Computed values

When Sr4Mn3O10 (I4/mmm) is calculated with r²SCAN + SOC, the anisotropy constant K is 0.028 MJ/m³.